1. USiSe (I4/mmm): r2SCAN Se 4p-band center vs. E$_{F}$ (occupied states) -3.41 eV